Calculated properties

Formula, Symmetry, Theory, Conventional cell volume [Å³], Number of atoms in the cell
Sn2AsI, Pmc21, rev-vdW-DF2, 253.5, 8